[r²SCAN] Si3As4 [P-43m], at 300 K: median free path (heat carriers) = 98 nm, median speed (heat carriers) = 2.5 km/s, median lifetime (heat carriers) = 34 ps
[r²SCAN] Rb2UO4 (rubidium uranium oxide) [#139], at a temperature of 600 K: median free path (heat carriers) = 3.4 nm, median speed (heat carriers) = 2.5 km/s, median lifetime (heat carriers) = 1.7 ps